First-principles data

C15H10BrFO (P-1)
functional: r2SCAN+rVV10
unit-cell volume (56 atoms): 580.7 Å³

BaMoAsO6 (P312)
functional: PET-OMat-S (machine-learned potential)
unit-cell volume (Z = 1): 136.3 Å³

Ga2BAs3 (P42/mnm)
functional: r2SCAN
unit-cell volume (24 atoms): 489.1 Å³

Pd7Ga3 (C2/m)
functional: PBE
unit-cell volume (20 atoms): 301.6 Å³
volume per atom: 15.08 Å³

MoCuNi2 (I4/mmm)
functional: PBEsol
unit-cell volume: 94.01 Å³
number of atoms in the cell: 8

SrNiCoF6 (P-31c)
functional: r2SCAN+U
unit-cell volume (Z = 2): 254.0 Å³

NbIr2Cu (I4/mmm)
functional: PET-OMAD-S (machine-learned potential)
unit-cell volume (8 atoms): 113.8 Å³

La4Au3Zn (Pmm2)
functional: r2SCAN
unit-cell volume: 221.9 Å³
number of atoms in the cell: 8

TiRu2Ta (P4/mmm)
functional: PET-OMat-S (machine-learned potential)
unit-cell volume: 61.24 Å³
number of atoms in the cell: 4

PdAgAu6 (Amm2)
functional: r2SCAN
unit-cell volume: 274.6 Å³
number of atoms in the cell: 16
volume per atom: 17.16 Å³

TbScO3 (Pnma)
functional: SCAN
unit-cell volume (20 atoms): 244.0 Å³
volume per atom: 12.20 Å³

C3HBN (P-3m1)
functional: r2SCAN+rVV10
unit-cell volume (Z = 2): 94.92 Å³